With r²SCAN, we obtain for orthorhombic Ca2GePPt6 (space group Pmmn) a CIE 1976 lightness of 77, an a* coordinate in CIELAB color space of -3, a colour coordinate b* of -1 and a chroma in the CIE L*a*b* colour space of 3.
Calculations on orthorhombic Ca2Ge4Ir3 (space group Cmce) with r²SCAN yield a CIE 1976 lightness of 75, an a* coordinate in CIELAB color space of -2, a colour coordinate b* of 5 and a chroma in the CIE L*a*b* colour space of 5.